Computed values

| compound | symmetry | system | method | remark | result |
|---|---|---|---|---|---|
| monoclinic ZrO2 | P21/c | Ti on Zr's site next to interstitial O | PBE0 | - | transition level above valence band (+2/+1) 1.41 eV; transition level above valence band (+1/0) 1.66 eV; transition level above valence band (0/-2) 2.74 eV |
| Ru2CoNiAl4 | Immm | - | SCAN | doubtful: it includes the strain energy of another functional's geometry | energy relative to the P4/mmm order with 100% unlike pairs 8.837 meV/atom |
| D019 ZrNi3 | P63/mmc | - | r2SCAN | - | absorption of a small sphere in water (400 to 700 nm) 9.8 μm²/μm³; absorption of a small sphere in water (700 to 1350 nm) 2.4 μm²/μm³ |
| Na6MnO4 | P63mc, #186 | - | r2SCAN+U | - | vibrational free energy (50 K) 45 meV/atom; vibrational free energy (100 K) 43 meV/atom; vibrational free energy (200 K) 30 meV/atom; vibrational free energy (298 K) 8 meV/atom; vibrational free energy (600 K) -101 meV/atom; vibrational free energy (1000 K) -303 meV/atom |
| C12H14AgN3O3S | Pc, #7 | - | r2SCAN+rVV10 | - | electrons per atom (filled shells, Ag 4d) 9.8; band centre from the valence band top (filled shells, Ag 4d) -2.31 eV; electrons per atom (filled shells, C 2p) 2.8; band centre from the valence band top (filled shells, C 2p) -5.49 eV; electrons per atom (filled shells, O 2p) 4.9; band centre from the valence band top (filled shells, O 2p) -3.65 eV |
| FeI2Br | Imm2, #44 | - | r2SCAN+U+rVV10 | - | electron mass (along a) 0.95 m_e; electron mass (along c) 1.1 m_e; electron mass (along b) 7.7 m_e |
| Cu2HfP2 | P-3m1, #164 | - | LDA | - | volume 14.5 Å³/atom |
| ZrTiCS | P63mc, #186 | - | r2SCAN | - | states at the Fermi level per eV per atom of its element (Zr 4d) 0.29; states at the Fermi level per eV per atom of its element (Ti 3d) 0.50; states at the Fermi level per eV per atom of its element (C 2p) 0.026; states at the Fermi level per eV per atom of its element (S 3p) 0.028 |
| HfTaVN3 | P3m1, #156 | - | PET-OMAD-S (machine-learned potential) | - | formation energy -1.38 eV/atom |
| Cu2InGaO4 | P-3m1, #164 | (10-10) surface plane, top layer CuO2, then InGa | r2SCAN | - | tensile surface stress averaged over directions 2.0 N/m |
| LaPdZnGe2 | I-4m2, #119 | - | r2SCAN | - | permittivity at 633 nm (ε1) 2.3; permittivity at 633 nm (ε2) 17 |
| InTeF | P21/m | - | r2SCAN+rVV10 | - | elastic constant (C46) 1.1 GPa |
| BaBe2Si2O7 | Pmn21 | Be on Si's site | r2SCAN with HSE06 band edges | further charges may be stable | zero phonon line (electron capture at charge -1) 4.71 eV; relaxation energy (electron capture at charge -1) 1.59 eV; mean phonon energy (electron capture at charge -1) 81 meV; lower bound on the Huang Rhys factor (electron capture at charge -1) 19.7; classical barrier to nonradiative capture (electron capture at charge -1) 1.53 eV; emission peak if radiative (electron capture at charge -1) 3.12 eV |
| CsRb2Np3S8 | R3m, #160 | - | r2SCAN+rVV10 | - | effective density of valence states at 300 K 2.9e+20 per cm³; distance to the next valence band of its spin 0.03 eV; distance to the valence top of the other spin 0.12 eV |
| C5H10Cl2O2 | Cc, #9 | - | r2SCAN+rVV10 | - | electron effective mass 2.00 m_e |
| a-AsTeS (atomic ratio As:Te:S = 20:53:27) | - | - | r2SCAN+rVV10 | a learned potential made the glass; its conductivities tend to be high | Cahill-Pohl minimum thermal conductivity at 300 K 0.26 W/(m K); Cahill-Pohl minimum thermal conductivity at high temperature 0.26 W/(m K); longitudinal speed of sound 2.24 km/s; transverse speed of sound 1.23 km/s |